First-principles data

## IrCsF₆ (space group #148)
DFT-r2SCAN results
energy above the convex hull: 0.0 meV/atom
cohesive energy (E_coh): 3.80 eV/atom
mass density: 5.16 g/cc
E_form (SOC): -2.188 eV/atom

## ZnCa₂Ba (space group #63)
DFT-r2SCAN results
energy above the convex hull: 42 meV/atom
cohesive energy (E_coh): 2.01 eV/atom
mass density: 2.96 g/cc

## InLiP₂O₇ (space group #4)
DFT-r2SCAN results
energy above the convex hull: 0.0 meV/atom
cohesive energy (E_coh): 5.15 eV/atom
mass density: 3.53 g/cc
expt.: density 3.58 g/cm³ (monoclinic, calculated from lattice parameters)

## Rb2InBr5 (space group I4mm)
r2SCAN+rVV10 results
energy above the convex hull: 49 meV/atom
cohesive energy (E_coh): 2.96 eV/atom
mass density: 3.77 g/cc

## Fe₃O₂F₄ (space group #1)
r2SCAN+U results
energy above the convex hull: 54 meV/atom
mass density: 4.47 g/cc

## Mg₃La₂Ge₆ (space group #63)
DFT-r2SCAN results
energy above the convex hull: 4 meV/atom
cohesive energy (E_coh): 3.86 eV/atom
mass density: 5.32 g/cc

## C₁₂H₁₄N₄O₅ (space group #2)
r2SCAN+rVV10 results
energy above the convex hull: 176 meV/atom
cohesive energy (E_coh): 4.91 eV/atom
mass density: 1.53 g/cc

## NH₄H₂PO₂ (space group #67)
r2SCAN+rVV10 results
energy above the convex hull: 21 meV/atom
cohesive energy (E_coh): 3.67 eV/atom
mass density: 1.71 g/cc
expt.: density 1.634 g/cm³ (298 K)

## Re₂Fe₂Ca₃O₁₂ (space group #1)
r2SCAN+U results
energy above the convex hull: 29 meV/atom
mass density: 5.83 g/cc
E_form (SOC): -2.338 eV/atom

## InSb₄F₁₃ (space group #82)
DFT-r2SCAN results
energy above the convex hull: 44 meV/atom
cohesive energy (E_coh): 3.75 eV/atom
mass density: 4.72 g/cc
E_form (SOC): -2.406 eV/atom

## Na2MnP2O7 (space group P1)
r2SCAN+U results
energy above the convex hull: 2 meV/atom
mass density: 3.01 g/cc

## RbMnS2 (space group Fddd)
r2SCAN+rVV10 results
energy above the convex hull: 61 meV/atom
cohesive energy (E_coh): 3.75 eV/atom
mass density: 3.21 g/cc

## CrI₃ (space group #148)
r2SCAN+U+rVV10 results
energy above the convex hull: 0.0 meV/atom
mass density: 5.23 g/cc
E_form (SOC): -0.554 eV/atom
expt.: formation enthalpy -205 kJ/mol (trigonal); CrI3 (phase not stated): density 5.32 g/cm³ (298 K)

## InLi₂NaCl₆ (space group #146)
DFT-r2SCAN results
energy above the convex hull: 10 meV/atom
cohesive energy (E_coh): 3.24 eV/atom
mass density: 2.74 g/cc

## InMgKAs₂ (space group #12)
r2SCAN+rVV10 results
energy above the convex hull: 72 meV/atom
cohesive energy (E_coh): 2.92 eV/atom
mass density: 3.72 g/cc

## MoGaLi₂F₈ (space group #65)
r2SCAN+U results
energy above the convex hull: 23 meV/atom
mass density: 4.10 g/cc

## Gd₂Te₃ (space group #62)
r2SCAN+rVV10 results
energy above the convex hull: 0.0 meV/atom
cohesive energy (E_coh): 4.87 eV/atom
mass density: 7.53 g/cc
E_form (SOC): -1.640 eV/atom
expt.: density 7.7 g/cm³ (orthorhombic, 298 K)

## TiVAt6 (space group P-31m)
r2SCAN+rVV10 results
energy above the convex hull: 0.0 meV/atom
mass density: 7.39 g/cc
E_form (SOC): -0.488 eV/atom

## VNb₄MgO₁₂ (space group #1)
r2SCAN+U results
energy above the convex hull: 65 meV/atom
mass density: 4.87 g/cc

## InLiI₂ (space group #62)
r2SCAN+rVV10 results
energy above the convex hull: 46 meV/atom
cohesive energy (E_coh): 2.69 eV/atom
mass density: 4.41 g/cc
E_form (SOC): -0.882 eV/atom

## BaCa2RhO5 (space group Immm)
DFT-r2SCAN results
energy above the convex hull: 17 meV/atom
cohesive energy (E_coh): 5.32 eV/atom
mass density: 5.37 g/cc

## Np₂O₅ (space group #13)
r2SCAN+U results
energy above the convex hull: 0.0 meV/atom
mass density: 8.09 g/cc
expt.: density 8.18 g/cm³ (monoclinic)

## SnRb₂Cl₆ (space group #225)
r2SCAN+rVV10 results
energy above the convex hull: 0.0 meV/atom
cohesive energy (E_coh): 3.28 eV/atom
mass density: 3.32 g/cc
E_form (SOC): -1.832 eV/atom
expt.: formation enthalpy -1529 kJ/mol, or -1.761 eV/atom (single crystal, 298 K)

## GaInCdTeSe₃ (space group #1)
r2SCAN+rVV10 results
energy above the convex hull: 18 meV/atom
cohesive energy (E_coh): 3.16 eV/atom
mass density: 5.40 g/cc
E_form (SOC): -0.643 eV/atom

## VPuRbCl₆ (space group #163)
r2SCAN+U+rVV10 results
energy above the convex hull: 62 meV/atom
mass density: 3.50 g/cc
E_form (SOC): -2.078 eV/atom

## Li2PbRuF8 (space group C2/m)
DFT-r2SCAN results
energy above the convex hull: 71 meV/atom
cohesive energy (E_coh): 4.11 eV/atom
mass density: 4.90 g/cc
E_form (SOC): -2.467 eV/atom

## AlBO₃ (space group #62)
DFT-r2SCAN results
energy above the convex hull: 49 meV/atom
cohesive energy (E_coh): 6.57 eV/atom
mass density: 3.49 g/cc

## AlBa₃Ge₂ (space group #62)
DFT-r2SCAN results
energy above the convex hull: 47 meV/atom
cohesive energy (E_coh): 3.48 eV/atom
mass density: 4.66 g/cc

## CsRbGd2Te4 (space group P-6m2)
r2SCAN+rVV10 results
energy above the convex hull: 1 meV/atom
cohesive energy (E_coh): 4.16 eV/atom
mass density: 5.64 g/cc
E_form (SOC): -1.633 eV/atom

## VPb₂F₈ (space group #12)
r2SCAN+U results
energy above the convex hull: 0.0 meV/atom
mass density: 5.89 g/cc
E_form (SOC): -2.741 eV/atom

## USc₃Rb₃S₈ (space group #166)
r2SCAN+rVV10 results
energy above the convex hull: 4 meV/atom
cohesive energy (E_coh): 5.03 eV/atom
mass density: 3.75 g/cc
E_form (SOC): -1.981 eV/atom

## MnInF3 (space group Pm-3m)
r2SCAN+U results
energy above the convex hull: 60 meV/atom
mass density: 4.94 g/cc